DFT results

Crystal, Symmetry, Theory, Result
Sr₂Au₅Sn₂, "C2/m, No. 12", r²SCAN, shear modulus 13.9 GPa; Young's modulus 38.6 GPa; Poisson ratio 0.39; density 10.2 g/cm³; hydrostatic bulk modulus 53.8 GPa; universal anisotropy index 3.2
Mn₃Cr₃V₂O₁₆, "P1, No. 1", r2SCAN+U, shear modulus 73.4 GPa; Young's modulus 185 GPa; Poisson ratio 0.26; density 4.48 g/cm³; hydrostatic bulk modulus 125 GPa; universal anisotropy index 0.30
Sc3Rh2IrSn3, P-62m, r²SCAN, shear modulus 43.6 GPa; Young's modulus 118 GPa; Poisson ratio 0.35; density 8.68 g/cm³; hydrostatic bulk modulus 123 GPa; universal anisotropy index 0.82
CuInSiS₄, "I4̄, No. 82", r2SCAN+rVV10, shear modulus 29 GPa; Young's modulus 74 GPa
CaLaNi₆Pd₂B₂, "P6/mmm, No. 191", r²SCAN, shear modulus 66.5 GPa; Young's modulus 174 GPa; Poisson ratio 0.31; density 7.92 g/cm³; hydrostatic bulk modulus 150 GPa; universal anisotropy index 0.14
La3NTeSe, P21/m, r2SCAN+rVV10, shear modulus 27.6 GPa; Young's modulus 69.5 GPa; Poisson ratio 0.26; density 5.81 g/cm³; hydrostatic bulk modulus 46.5 GPa; universal anisotropy index 1.1
BaAg₆P₂, "P4/mmm, No. 123", r²SCAN, shear modulus 22.5 GPa; Young's modulus 60.1 GPa; Poisson ratio 0.33; density 7.72 g/cm³; hydrostatic bulk modulus 59.5 GPa; universal anisotropy index 1.4
HfRh₃B, "Pm3̄m, No. 221", r²SCAN, shear modulus 111 GPa; Young's modulus 289 GPa; Poisson ratio 0.30; density 12 g/cm³; hydrostatic bulk modulus 243 GPa; universal anisotropy index 0.22